We ran DFT-r2SCAN on monoclinic gallium bismuth oxide (Ga2BiO5) in C2/c, No. 15 and found that its mean distance between the gallium site and the 6 closest atoms is 2.024 Å.